r²SCAN run on Sr₂YSbO₆ (112̄0) in R3̄, terminated by O over O and O, from the bulk band edges finished: surface ionization energy = 6.43 eV
DFT-LDA run on V₂Cr₃ intermetallic in I4/mmm, (110) plane strained biaxially by +1% finished: density of states within about 0.2 eV of the Fermi level = 0.627 states/eV per atom, energy relative to the unstrained cell = 2.459 meV/atom, mean in-plane stress, positive in tension = 3.406 GPa
r2SCAN+rVV10 with HSE06 band edges run on scheelite-type CaWO₄(001)/anosovite-type Ta₃N₅(110) heterointerface finished: valence offset (film less substrate) = -2.16 eV, conduction offset (film less substrate) = 1.18 eV
r2SCAN with HSE06 band edges run on BaTi5O11 in P21/c, interstitial Ti (remark: further charges may be stable) finished: zero phonon line (hole capture at charge +3) = 3.37 eV, relaxation energy (hole capture at charge +3) = 0.79 eV, mean phonon energy (hole capture at charge +3) = 79 meV, lower bound on the Huang Rhys factor (hole capture at charge +3) = 10.0, emission peak if radiative (hole capture at charge +3) = 2.58 eV
r2SCAN+U run on NiP₂O₆ (110) in C2/c, terminated by Ni over half a plane of Ni and O finished: moment within spheres of topmost atoms (Ni) = 1.65 μB
r2SCAN+DMFT at 600 K with a fixed double counting run on HfVPd₆ intermetallic in Fm3̄m, double counting: fixed, bands: r2scan, kelvin: 600 finished: magnetic ions' share of the states at the poorer edge of the gap by DMFT, taken as 0 if there is no gap or a wide band sets it = 0.00 %
HSE run on Ta4V3 in P6/mmm (remark: doubtful: the k-mesh, or the interpolation on it, may be too coarse) finished: density of states within about 0.4 eV of the Fermi level = 0.694 states/eV per atom
PET-MAD, anharmonic (SCPH), on a structure that the potential relaxed and DFT didn't run on CsIn2SbAs in Pmmn, temperature: 300 finished: lowest static frequency in the superlattice at 300 K by SCPH in a learned potential = 7 cm⁻¹, static frequency of the softest mode that doubles the cell at 300 K by SCPH in a learned potential = 9 cm⁻¹, anharmonicity σ, with zero-point motion, at 300 K by SCPH in a learned potential = 0.34, vibrational free energy at 300 K by SCPH in a learned potential = -79.3 meV per atom, anharmonicity σ, without zero-point motion, at 300 K by SCPH in a learned potential = 0.34
r²SCAN run on lithium ruthenium arsenide LiRuAs in P4/nmm finished: interband ε2 (0.5 eV) = 7.5, interband ε2 (0.75 eV) = 8.3, interband ε2 (1 eV) = 8.6, interband ε2 (1.25 eV) = 9.0, interband ε2 (1.5 eV) = 7.0, interband ε2 (2 eV) = 17
GGA-PBEsol run on ordered Ba₀.₂₅Sr₀.₅Ca₀.₂₅Se in Cmmm, +1.5% biaxial strain parallel to (010), zero out-of-plane strain (remark: without LO-TO splitting) finished: top optical phonon = 186 cm⁻¹
r²SCAN run on yttrium platinum aluminum germanide Y₃PtAl₃Ge₂ in P6̄2m finished: permittivity at 633 nm (ε1) = 8.8, permittivity at 633 nm (ε2) = 22
HSE run on A15 V₃Ge in Pm3̄n finished: density of states within about 0.2 eV of the Fermi level = 0.886 states/eV per atom